Ca3Al2Te2O12 (#1); DFT (r2SCAN); unit cell volume (Z = 1): 212.4 Å³
YCoNiB2 (#119); DFT (PBEsol); unit cell volume: 113.7 Å³; number of atoms in the cell: 10
RbK4F5 (#12); r2SCAN+rVV10; unit cell volume: 381.3 Å³; number of formula units Z: 2; volume per atom: 19.07 Å³
B19 WIr; DFT (PBEsol); unit cell volume (Z = 2): 59.00 Å³; volume per atom: 14.75 Å³